Calculated properties

1. Ta₄HoC₅ (I4/m, tetragonal): PBEsol, quasi-harmonic to first order, at constant pressure Cp at 300 K (PBEsol) 193 J/(mol K)
2. antifluorite Rb2Te (Fm-3m): PET-OMAD-S (machine-learned potential) directionally averaged linear coefficient of thermal expansion (CTE) at 300 K 35.59 10⁻⁶/K, Gruneisen gamma at 300 K 1.573, constant-pressure heat capacity at 300 K 77.91 J/(mol K), standard entropy at 298.15 K 166.35 J/(mol K)